Computed values

We ran HSE06 + SOC on holes in scheelite-type KIO$_{4}$ (remark: The holes are so heavy that they may hop rather than move in bands, which the calculation assumes) and found that its Seebeck coefficient α for a doping density of 1e+18/cm³ at 600 K is 903 μV/K, its Seebeck coefficient α for a doping density of 1e+19/cm³ at 600 K is 705 μV/K, its Seebeck coefficient α for a doping density of 1e+20/cm³ at 600 K is 506 μV/K and its Seebeck coefficient α for a doping density of 1e+21/cm³ at 600 K is 308 μV/K.
We ran HSE06 + SOC on mobile electrons in Li$_{2}$SiF$_{6}$ (P321) and found that its Seebeck coefficient α for a doping density of 1e+18/cm³ at 600 K is -530 μV/K, its Seebeck coefficient α for a doping density of 1e+19/cm³ at 600 K is -334 μV/K and its Seebeck coefficient α for a doping density of 1e+20/cm³ at 600 K is -153 μV/K.